Computed values

CdZnSSe (Pm) was studied in MACE-MPA-0 (machine-learned potential), where its unit cell volume (8 atoms) equals 199.1 Å³.

α-titanium (P63/mmc) was studied in DFT-LDA, where its unit cell volume equals 32.39 Å³ and its number of atoms in the cell equals 2.

Within revPBE, SrCd2Sb2 (P-3m1) is found to have a conventional cell volume of 162.0 Å³, a number of formula units Z of 1 and a volume per atom of 32.41 Å³.

LiPSe2 (Cc) was studied in r2SCAN meta-GGA, where its unit-cell volume equals 350.7 Å³ and its number of atoms in the cell equals 16.

Within PET-OMat-S (machine-learned potential), Hf2Ti2CrN5 (I4mm) is found to have a conventional cell volume of 209.2 Å³ and a number of atoms in the cell of 20.

Li4YScSi4 (P4/mmm) was studied in GGA-PBE, where its volume of the conventional unit cell (Z = 1) equals 172.5 Å³.

AlBNP (P-6m2) was studied in PBE+D3(BJ), where its cell volume V equals 56.11 Å³, its number of atoms in the cell equals 4 and its volume per atom equals 14.03 Å³.

Within r2SCAN+rVV10, Ga2SeS (P-3m1) is found to have a cell volume of 184.4 Å³, a number of atoms in the cell of 8 and a volume per atom of 23.05 Å³.

B3AlN4 (P-43m) was studied in MACE-MPA-0 (machine-learned potential), where its cell volume equals 56.41 Å³ and its number of atoms in the cell equals 8.

ErSeBr (Pmmn) was studied in rVV10 (remark: not the ground state), where its volume of the unit cell equals 183.8 Å³, its number of formula units Z equals 2 and its volume per atom equals 30.63 Å³.

Within GGA-PBE, Y2OTe2 (P-6m2) is found to have a volume of the unit cell (Z = 1) of 139.5 Å³ and a volume per atom of 27.91 Å³.

Within r2SCAN+rVV10, Pb4(CO3)Cl6·H2O (P21/m) is found to have a unit cell volume (Z = 2) of 630.7 Å³ and a volume per atom of 18.55 Å³.

BaLaAl4 (F-43m) was studied in r2SCAN meta-GGA, where its volume of the unit cell (24 atoms) equals 569.3 Å³ and its volume per atom equals 23.72 Å³.

Within rigid-ion Morse (force field), Zn4Sn2SiGeO12 (R3) is found to have a cell volume V (hexagonal axes, 60 atoms) of 602.3 Å³.

TiNiAl6 (C2) was studied in MACE-MPA-0 (machine-learned potential), where its cell volume V equals 710.0 Å³ and its number of formula units Z equals 6.

In2Al3As5 (C2) was studied in GGA-PBEsol, where its conventional cell volume equals 496.6 Å³ and its number of formula units Z equals 2.

Within MACE-MPA-0 (machine-learned potential), Li4SO3H4 (Pm) is found to have a volume of the conventional unit cell (Z = 1) of 118.9 Å³.

Within MACE-MPA-0 (machine-learned potential), rhenium trioxide (R-3m) is found to have a unit cell volume (hexagonal axes, Z = 3) of 163.4 Å³ and a volume per atom of 13.62 Å³.

Within r2SCAN meta-GGA, HgMo6S8 (R-3) is found to have a unit cell volume (hexagonal axes, 45 atoms) of 842.0 Å³.

Within GGA-PBE, indium vanadate (I-4) is found to have a cell volume V of 289.6 Å³ and a number of atoms in the cell of 12.

Within r2SCAN meta-GGA, EuRu2As2 (I4/mmm) is found to have a unit cell volume of 188.0 Å³, a number of atoms in the cell of 10 and a volume per atom of 18.80 Å³.

TaRu7 (P-6m2) was studied in HSE06 hybrid DFT, where its cell volume V (8 atoms) equals 110.3 Å³.

Y6Rh2Al5InGe4 (Amm2) was studied in r2SCAN+D3(BJ), where its cell volume (36 atoms) equals 709.3 Å³.

YAuCu4 (F-43m) was studied in SevenNet-l3i5 (machine-learned potential), where its unit cell volume (Z = 4) equals 362.8 Å³.

AgCu(NO2)2 (C2/m) was studied in r2SCAN meta-GGA, where its volume of the unit cell (Z = 2) equals 199.2 Å³ and its volume per atom equals 12.45 Å³.

Within r2SCAN meta-GGA, Mg4PdCu (I422) is found to have a conventional cell volume of 219.4 Å³, a number of atoms in the cell of 12 and a volume per atom of 18.28 Å³.

cadmium sulfide (P63/mmc) was studied in DFT-LDA, where its unit-cell volume (Z = 2) equals 78.46 Å³.

Fe5V4O15 (C2/c) was studied in r2SCAN+U, where its unit cell volume equals 1174 Å³ and its number of formula units Z equals 4.

diopside (calcium magnesium metasilicate) was studied in DFT-LDA, where its cell volume V equals 423.7 Å³, its number of formula units Z equals 4 and its volume per atom equals 10.59 Å³.

Within RPBE, hcp Co (P63/mmc) is found to have a cell volume V of 22.34 Å³ and a number of atoms in the cell of 2.

Within r2SCANh, In17GaAl18P36 (Pm) is found to have a unit cell volume (72 atoms) of 1634 Å³.

Within CHGNet 0.3.0+D3(BJ) (machine-learned potential), InAlO3 (Imma) is found to have a conventional cell volume of 202.5 Å³ and a number of formula units Z of 4.